First-principles data

RhSbO4 (space group P21/c) by r2SCAN -> cell volume V 134.2 Å³, number of atoms in the cell 12, volume per atom 11.18 Å³
NaPb (space group P4/mmm) by PBEsol -> volume of the conventional unit cell (2 atoms) 54.88 Å³